1. CdSnF6 in #148: r²SCAN shear modulus 16.2 GPa, Young's modulus 37.2 GPa, Poisson ratio 0.15, density 4.78 g/cm³, hydrostatic bulk modulus 14.1 GPa, universal anisotropy index 6.1